Q: What does r2SCAN+rVV10, from the Fermi surface give for Sn5SbTe4 [I4/mmm]?
A: The average plasma frequency ω_p is 3.05 eV.

Q: What does r2SCAN, from the Fermi surface give for NaSn4As3 [No. 166]?
A: The average plasma frequency ω_p is 2.64 eV.